r²SCAN+rVV10 predicts that K3Y2US6 in C2/m has a hull distance of 7 meV atom⁻¹, an E_coh of 5.05 eV per atom, a ρ of 3.85 g/cm3 and a formation enthalpy with spin-orbit coupling of -2.046 eV per atom.